Calculated properties

When Bi₆ZnO₈(SO₄)₂ (100) [C2] (terminated by O over O) is calculated with DFT-r2SCAN, the γ_surf is 0.49 J m⁻².
We ran DFT-r2SCAN on CoVS₃ (100) [P2₁/m] (5.8 Å film) and found that its γ_surf is 0.87 J m⁻².
We ran r2SCAN+rVV10 on K₂Sn₂S₃ (100) [I2₁3] (remark: perhaps lowered by a distortion) and found that its γ_surf is 0.44 J m⁻².
When Ti₃Co₂Cu (110) [P4/mmm] (4.2 Å film) is calculated with DFT (LDA) (remark: doubtful: it includes the strain energy of another functional's geometry), the γ_surf is 2.23 J m⁻².
When cobaltic oxide (211) [Pbcn] (no spin) is calculated with DFT-r2SCAN, the γ_surf is 2.34 J m⁻².
We ran r2SCAN+rVV10 on Hg₁₃Te₁₂ (001) [P4̄2m] and found that its γ_surf is 0.14 J m⁻².
We ran DFT-r2SCAN on Sc₆Ni₂N (102̄) [P2₁/c] (no spin) and found that its γ_surf is 1.53 J m⁻².
We ran DFT-r2SCAN on ordered Be₂PdSe₂.₅S₀.₅ (100) [P4̄m2] (remark: may be polar) and found that its γ_surf is 0.74 J m⁻².
When the (101) surface of MgCdSn2As4 [I-4] is calculated with DFT-r2SCAN (remark: may be polar), the γ_surf is 0.73 J m⁻².
We ran DFT-r2SCAN on infinite-layer SrCuO₂ (100) (terminated by a half-occupied layer of CuO over SrO) and found that its γ_surf is 1.05 J m⁻².
We ran DFT-r2SCAN on V₃Ni₂ (110) [I4/mmm] (7.0 Å film) and found that its γ_surf is 2.93 J m⁻².
We ran r2SCAN+rVV10 on NaLi₂Bi (111) [Fm3̄m] (remark: may be polar) and found that its γ_surf is 0.69 J m⁻².
When ReB (112̄1) [P6̄m2] is calculated with DFT-r2SCAN, the γ_surf is 3.51 J m⁻².
When the (001) surface of Y2Ge2O7 [P43212] (ending in half a plane of Y2Ge2O2 over O) is calculated with DFT-r2SCAN, the γ_surf is 1.18 J m⁻².
We ran DFT-r2SCAN on ordered LuInTe₁.₆Se₀.₄ (0001) [R3̄m] and found that its γ_surf is 0.12 J m⁻².
We ran DFT-r2SCAN on Al₂BAs₃ (100) [I4̄m2] (9.4 Å film) and found that its γ_surf is 0.80 J m⁻².
When beta-tellurium monoiodide (101̄) is calculated with r2SCAN+rVV10, the γ_surf is 0.16 J m⁻².
We ran DFT-r2SCAN on the (10-10) surface of Nb4W2Mo3 [P-3m1] and found that its γ_surf is 3.13 J m⁻².
When CaMg₈ (211) [I4/mmm] is calculated with DFT-r2SCAN, the γ_surf is 0.72 J m⁻².
When NdPtIn (101̄1) [P6̄2m] is calculated with DFT-r2SCAN, the γ_surf is 1.20 J m⁻².
We ran DFT-r2SCAN on high-pressure delta-vanadium(V) oxide (100) (terminated by O over V) and found that its γ_surf is 0.35 J m⁻².
When the (211) surface of NbRu [P4/mmm] is calculated with DFT-r2SCAN, the γ_surf is 2.26 J m⁻².
We ran DFT-r2SCAN on dihafnium sulfide (112̄0) [P3̄m1] (6.8 Å film) and found that its γ_surf is 1.88 J m⁻².
We ran r2SCAN+D4 on PtTe (0001) [R3̄m] and found that its γ_surf is 0.29 J m⁻².
We ran DFT-r2SCAN on the (112̄4) surface of niccolite (nickel arsenide) (no spin) and found that its γ_surf is 1.03 J m⁻².
When NbS₂Cl₂ (010) [C2/m] (terminated by 2 Cl over Nb) is calculated with r2SCAN+rVV10, the γ_surf is 0.42 J m⁻².
When TaMn₃Ni₁₂ (111) [Im3̄m] is calculated with DFT-r2SCAN, the γ_surf is 2.30 J m⁻².
When ferric selenide (011) [Pmmn] is calculated with DFT-r2SCAN, the γ_surf is 0.25 J m⁻².
We ran DFT-r2SCAN on NiRu₂Ga₃ (001) [Cmmm] (terminated by a half-occupied layer of Ga over NiRu₂) and found that its γ_surf is 2.29 J m⁻².
When NaCa₃IrO₆ (011̄2) [R3̄c] is calculated with DFT-r2SCAN, the γ_surf is 1.17 J m⁻².
When Fe₂NiB (141) [I4̄] is calculated with DFT-r2SCAN, the γ_surf is 2.62 J m⁻².
When NiCuAl (010) [Cmcm] (no spin) is calculated with DFT-r2SCAN, the γ_surf is 1.85 J m⁻².